DFT results

r2SCAN run on half-Heusler TiIrSb, +1.2% uniaxial strain along [110] finished: E_strain = 1.585 meV atom⁻¹, uniaxial tensile stress (negative in compression) = 2.323 GPa
LDA run on GaAl2B2P5 (#44) finished: cell volume per atom = 16 A^3/atom
PBEsol+DMFT run on FeCo2Ga (#225), +1.5% uniaxial strain along [111] finished: largest lasting magnetic moment of any d shell in the paramagnetic regime = 2.609 μ_B, maximum short-time (τ = 0) d-shell moment = 2.808 μ_B
r²SCAN+rVV10 run on HoTeI (#59) finished: mean energy of the filled iodine 5p states measured from the valence band edge = -2.26 eV
r²SCAN+rVV10 run on Rb2CuCl5 (I4mm) finished: distance to the convex hull = 33 meV atom⁻¹, crystal binding energy relative to isolated atoms = 3.03 eV/atom, calculated density = 3.05 g/cm^3
r²SCAN+rVV10 run on AlSiOx glass (Al:Si = 72:28) (remark: a learned potential made the glass) finished: mass density (ρ) = 2.944 g/cm^3, E-modulus = 129.259 GPa, average cation coordination = 4.429, average bond length = 1.766 Å, formation energy per atom (E_form) = -3.111 eV/atom
PBEsol run on Lu2NS (P63/mmc) finished: DOS near EF (about ±0.2 eV) = 0.318 states/eV per atom, isotropic shear modulus μ (Hill approximation) = 102.1 GPa, Young's modulus E in the Hill approximation = 246.8 GPa, elastic stiffness constant C11 = 259.2 GPa, elastic stiffness constant C12 = 73.29 GPa, elastic stiffness constant C13 = 81.55 GPa
r²SCAN with HSE06 band edges run on Zr3TiO8 (I-42m), interstitial Ti, in the growth that favours it most (remark: further charges may be stable) finished: defect formation energy of the +5 charge state for EF at the valence band edge = -11.77 eV, defect formation energy of the +4 charge state for EF at the valence band edge = -10.84 eV, defect formation energy of the +3 charge state for EF at the valence band edge = -7.56 eV, defect formation energy of the +2 charge state for EF at the valence band edge = -4.21 eV, defect formation energy of the 0 charge state for EF at the valence band edge = 3.54 eV